First-principles data

P6/mmm FeSn(10-10) on Pm-3m LaMg(100)
functional: r²SCAN+rVV10
separation work: 2.19 J m-2
d_min (film–substrate): 2.85 Å
contact potential difference: 1.79 eV

Ni(111) on Al2O3(100) (β-gallia structure)
functional: r²SCAN+rVV10
remark: this method failed a lab check: a work of adhesion's change between two substrates
ideal work of separation (W_sep): 0.820 J m-2
work of adhesion W_ad (at most 2γ_metal): 0.821 J m-2
equilibrium wetting angle θ_eq: 132 deg
lab value: Ni on Al2O3: work of adhesion 0.645 J/m² (solid metal)

Na(110)/N-ended tungsten carbide-type TaN(10−12) stack
functional: r²SCAN+rVV10
ideal work of separation (W_sep): 1.55 J m-2
work of adhesion W_ad (at most 2γ_metal): 0.53 J m-2
equilibrium wetting angle θ_eq: 0 deg
interfacial distance: 1.24 Å

film of LaOF(100) (P4/nmm) on YSF(10-10) (P6_3/mmc), lattice match 3
functional: r²SCAN+rVV10
separation work: 0.637 J m-2
d_min (film–substrate): 2.19 Å
interface dipole potential step ΔV: -1.12 eV

R3m BaTiO3(11-20) on F-43m GaP(110)
functional: r²SCAN+rVV10
separation work: 1.29 J m-2
d_min (film–substrate): 1.97 Å
interface dipole potential step ΔV: -1.81 eV

film of Se(10-10) (P3_121) on As2O5(101) (P2_12_12_1)
functional: r²SCAN+rVV10
separation work: 0.467 J m-2
d_min (film–substrate): 1.73 Å
interface dipole potential step ΔV: -1.33 eV

Pd(001) on CaF2(110) (fluorite structure)
functional: r²SCAN+rVV10
remark: this method failed a lab check: a work of adhesion's change between two substrates
ideal work of separation (W_sep): 0.69 J m-2
work of adhesion W_ad (at most 2γ_metal): 0.69 J m-2
equilibrium wetting angle θ_eq: 132 deg

film of Sc2C(0001) (P-3m1) on YPO4(100) (I4_1/amd)
functional: r²SCAN+rVV10
remark: this method failed a lab check: work of separation
separation work: 1.31 J m-2

P63/mmc BaNiO3(11-20) on P-4m2 HgCdTe2(100) [zincblende (110)]
functional: r²SCAN+rVV10
separation work: 0.48 J m-2
d_min (film–substrate): 2.05 Å
interface dipole potential step ΔV: -0.04 eV

film of AlAs(110) (F-43m) on ZnGeAs2(110) (I-42d), lattice match 4
functional: r²SCAN+rVV10
separation work: 0.98 J m-2
closest approach of atoms across the junction: 2.38 Å
interfacial dipole shift: -0.08 eV

film of ThP(100) (Fm-3m) on LaZn5(10-10) (P6/mmm)
functional: r²SCAN+rVV10
separation work: 1.86 J m-2
d_min (film–substrate): 2.34 Å
contact potential difference: -1.27 eV

Fm-3m Co2MnGa(110) on F-43m GaP(110)
functional: r²SCAN+rVV10
remark: this method failed a lab check: work of separation
separation work: 2.68 J m-2